DD-RSH-CAM gives a potassium dopant on a barium site in BaNbSbO6 (space group #163) a transition level above valence band (+1/0) of 1.65 eV, a transition level below conduction band (+1/0) of 4.29 eV, a transition level above valence band (0/-1) of 1.84 eV and a transition level below conduction band (0/-1) of 4.10 eV.
HSE predicts that a fluorine dopant on an oxygen site in BaGeTeO6 (space group #188) has a transition level above valence band (+1/0) of 3.68 eV, a transition level below conduction band (+1/0) of 1.27 eV, a transition level above valence band (0/-1) of 3.70 eV and a transition level below conduction band (0/-1) of 1.25 eV.